Computed values

- Ba₂ZrSnO₆ (I4/m): rigid-ion Morse (force field) unit cell volume 287.9 Å³, number of atoms in the cell 20
- CuAs₇PS₇Cl (P2₁/c): r²SCAN+rVV10 unit cell volume (Z = 4) 1711 Å³, volume per atom 25.16 Å³
- Cs₂AgMoCl₆ (Fm3̄m): r²SCAN+rVV10 unit cell volume 1092 Å³, number of formula units Z 4, volume per atom 27.31 Å³
- Na₃Sr₃TcO₈ (R3̄m): r²SCAN unit cell volume (hexagonal axes, Z = 3) 698.4 Å³
- BaSr₂CaSe₄ (P2/m): GGA-PBEsol unit cell volume 240.5 Å³, number of formula units Z 1, volume per atom 30.06 Å³
- SrHOCl (P63mc): HSE unit cell volume 150.4 Å³, number of formula units Z 2
- Sn₆SSeTe₄ (P3̄m1): r²SCAN unit cell volume (12 atoms) 359.9 Å³
- NbMo (Imma): DFT-LDA unit cell volume 127.4 Å³, number of atoms in the cell 8
- B20 PtAl (P2₁3): optB88-vdW unit cell volume (Z = 4) 118.9 Å³, volume per atom 14.86 Å³
- ordered TiS₀.₅Se₁.₅ (Pm): rVV10 unit cell volume 130.8 Å³, number of atoms in the cell 6
- Cs₂Ni₃S₄ (Fddd): r²SCAN+rVV10 unit cell volume 1697 Å³, number of formula units Z 8
- ordered Sn₀.₂₅Ge₀.₃₇₅Si₀.₃₇₅ (P3m1): DFT-LDA unit cell volume (8 atoms) 190.4 Å³, volume per atom 23.80 Å³
- hexagonal WO3 (P6/mmm): DFT-LDA unit cell volume (12 atoms) 174.8 Å³
- CuAgWS4 (I222): DFT-LDA unit cell volume (14 atoms) 292.8 Å³, volume per atom 20.91 Å³
- CeMoO4 (C2/c): r²SCAN unit cell volume 314.9 Å³, number of formula units Z 4
- SnSiGe (Cm): PET-MAD-S 1.6 (machine-learned potential) unit cell volume (Z = 4) 306.5 Å³